Calculated properties

compound, space group, functional, result
C₂₄H₂₆Co, P1̄, r2SCAN+rVV10, magnetization 0.025 T
BiU₃N₄, P4/mmm, r2SCAN, magnetization 0.086 T; spin polarization at the Fermi level 80 %
Tl₄Pu₃TiS₈, R3̄m, r2SCAN+rVV10, magnetization 0.46 T
Rb6(AsF6)F6, R-3, r2SCAN, magnetization 0.025 T; spin polarization at the Fermi level -100 %
Tl₂BaNp₃O₁₂, C2/m, r2SCAN+U, magnetization 0.036 T
La₅Pd₂O₁₂, C2/m, r2SCAN, magnetization 0.040 T; spin polarization at the Fermi level -88 %
MnCo₃Sb₁₂, R3̄, r2SCAN, magnetization 0.061 T; spin polarization at the Fermi level -96 %
AmBrCl, Pnma, r2SCAN+rVV10, magnetization 1.05 T
KTlNpCl₆, P3̄1c, r2SCAN+rVV10, magnetization 0.12 T
Zn₂CrV₃O₈, R3̄, r2SCAN+U, magnetization 0.24 T
FeIrZn, Imm2, r2SCAN, magnetization 1.07 T; spin polarization at the Fermi level -47 %
Rb2MnU3O11, R-3c, r2SCAN+U, magnetization 0.23 T